Compound & Symmetry & Method & Result \\
\hline
Co$_2$CuF$_8$Sr & Cmmm, no. 65 & PBEsol & cell volume V (24 atoms) 318.2 Å³ \\
Co$_7$O$_{12}$Tb & Im-3, no. 204 & PBE+U & cell volume (Z = 2) 368.0 Å³ \\
C$_4$HfTa$_3$ & Pmmm, no. 47 & LDA & unit cell volume (Z = 1) 88.60 Å³; volume per atom 11.07 Å³ \\
Pb2In2S3Po2 & P-3m1 & r2SCAN+rVV10 & cell volume V 255.0 Å³; number of atoms in the cell 9 \\
CaGaNi$_2$ & P6$_3$/mmc, no. 194 & HSE06 & unit cell volume (8 atoms) 142.3 Å³ \\
HfV2TiSi4 & R3m & vdW-DF-cx & unit cell volume (hexagonal axes) 359.6 Å³; number of formula units Z 3 \\
Cd$_4$S$_2$SeTe & I-4, no. 82 & PBEsol & conventional cell volume (16 atoms) 442.8 Å³ \\
Al$_6$Fe$_2$NaSi$_3$ & P6/mmm, no. 191 & PBE & volume of the unit cell 195.7 Å³; number of atoms in the cell 12 \\
C$_2$GaInNb$_4$ & P-6m2, no. 187 & r2SCAN & conventional cell volume 121.0 Å³; number of formula units Z 1 \\
PtRuGeSi & Pmn21 & LDA & cell volume V (Z = 2) 115.7 Å³ \\
PbFCl-type BaFI & - & HSE06 & unit cell volume (6 atoms) 178.6 Å³ \\
AlRh$_2$Zn & P4/mmm, no. 123 & r2SCAN & conventional cell volume 52.84 Å³; number of formula units Z 1 \\